Calculated properties

Q: What does PET-OMat-S (machine-learned potential) give for orthorhombic Ag3Co [Cmmm]?
A: The conventional cell volume is 130.5 Å³ and the number of formula units Z is 2.

Task: estimate the DFT (PBEsol) result for orthorhombic AlInBP3 [Imm2].
Answer: unit cell volume 222.8 Å³ and number of atoms in the cell 12

Task: estimate the PBE+D3(BJ) result for monoclinic ScB2N3 [Cm].
Answer: unit cell volume 204.1 Å³ and number of formula units Z 4

Task: estimate the OFR2 result for Pt3GeSi2 [C222] (remark: doubtful).
Answer: conventional cell volume 191.0 Å³, number of atoms in the cell 12 and volume per atom 15.92 Å³

Task: estimate the r2SCAN meta-GGA result for tetragonal AlHgPd [P4mm].
Answer: unit-cell volume 102.8 Å³ and number of atoms in the cell 6

Task: estimate the Tersoff (force field) result for trigonal Ge5Si [P3m1].
Answer: cell volume 133.0 Å³, number of atoms in the cell 6 and volume per atom 22.16 Å³

Q: What does HSE03 give for orthorhombic Mo3W [Immm]?
A: The volume of the conventional unit cell is 124.2 Å³ and the number of formula units Z is 2.

Q: What does vdW-DF-cx give for ThSi2 [P6/mmm]?
A: The unit-cell volume (3 atoms) is 60.39 Å³ and the volume per atom is 20.13 Å³.

Task: estimate the rSCAN result for tetragonal Ti2AuAs3 [P-4m2].
Answer: volume of the unit cell 103.9 Å³, number of formula units Z 1 and volume per atom 17.32 Å³

Task: estimate the r²SCAN+D3(BJ) result for orthorhombic Os3O6Br5Cl [Fmm2].
Answer: cell volume V (Z = 4) 1225 Å³ and volume per atom 20.42 Å³

Q: What does r2SCAN meta-GGA give for tetragonal VTi2Si2 [P4/mbm]?
A: The unit cell volume is 144.7 Å³, the number of atoms in the cell is 10 and the volume per atom is 14.47 Å³.

Q: What does DFT-LDA give for hexagonal KH [P63/mmc]?
A: The unit cell volume (4 atoms) is 81.44 Å³.

Q: What does r2SCAN meta-GGA give for cubic Al2Pd6La3 [Im-3m]?
A: The unit cell volume is 906.0 Å³ and the number of formula units Z is 4.

Task: estimate the DFT (PBEsol) result for monoclinic NiRu2 [C2/c].
Answer: unit-cell volume (12 atoms) 148.7 Å³ and volume per atom 12.39 Å³

Q: What does revPBE give for cubic Co4AlLiSe8 [F-43m]?
A: The unit cell volume is 1092 Å³ and the number of formula units Z is 4.

Q: What does r2SCAN meta-GGA give for orthorhombic Sn3Sr7O2 [Cmmm]?
A: The unit cell volume (24 atoms) is 681.1 Å³.

Task: estimate the DFT (PBEsol) result for monoclinic Ca6LiNa2N3Te3 [C2/m] (remark: doubtful: it relaxed to a cell whose proportions differ from the given one's by over 8%).
Answer: cell volume 629.5 Å³, number of atoms in the cell 30 and volume per atom 20.98 Å³

Task: estimate the r²SCAN+rVV10 result for AgZnNbSe4 [P-42m].
Answer: cell volume V (7 atoms) 195.7 Å³

Q: What does r²SCAN+rVV10 give for monoclinic BiPb3In [P21/m]?
A: The volume of the unit cell is 301.2 Å³, the number of formula units Z is 2 and the volume per atom is 30.12 Å³.

Q: What does r2SCAN meta-GGA give for orthorhombic Sn4La3Ca3 [Amm2]?
A: The volume of the conventional unit cell is 650.4 Å³, the number of formula units Z is 2 and the volume per atom is 32.52 Å³.

Q: What does DFT (PBE) give for orthorhombic TiZrGe2S8 [Immm]?
A: The cell volume V is 501.2 Å³, the number of atoms in the cell is 24 and the volume per atom is 20.88 Å³.

Q: What does r2SCAN meta-GGA give for Pt3InN [Pm-3m]?
A: The unit-cell volume is 75.65 Å³ and the number of atoms in the cell is 5.

Task: estimate the r²SCAN+rVV10 result for HgCd4ZnTe2Se4 [P1].
Answer: unit-cell volume (12 atoms) 351.7 Å³

Q: What does HSEsol give for MgCu2-type Al2Lu?
A: The cell volume V (Z = 8) is 455.3 Å³ and the volume per atom is 18.97 Å³.

Task: estimate the DFT (PBE) result for cubic ZnRe [Pm-3m].
Answer: volume of the conventional unit cell 28.10 Å³ and number of atoms in the cell 2

Task: estimate the LDA+U result for hexagonal La3O8 [P-62m].
Answer: volume of the unit cell (11 atoms) 186.4 Å³ and volume per atom 16.94 Å³

Q: What does SevenNet-l3i5 (machine-learned potential) give for Hf2MoVN2 [Pm]?
A: The unit cell volume is 79.60 Å³ and the number of formula units Z is 1.

Q: What does r2SCAN meta-GGA give for V2CrNi [P42/mmc]?
A: The unit cell volume (Z = 2) is 99.04 Å³.

Q: What does DFT (PBE) give for SrB4O7 [C2]?
A: The unit cell volume (Z = 2) is 208.3 Å³.

Task: estimate the DFT (PBEsol) result for tetragonal K2BrCl [P4/mmm].
Answer: unit cell volume 112.4 Å³, number of formula units Z 1 and volume per atom 28.10 Å³

Q: What does r2SCAN meta-GGA give for Sc3BiO7 [Cmcm]?
A: The unit cell volume (Z = 4) is 532.5 Å³.

Q: What does revTPSS give for trigonal AlCr8Ta3 [P3m1]?
A: The unit cell volume is 159.0 Å³, the number of atoms in the cell is 12 and the volume per atom is 13.25 Å³.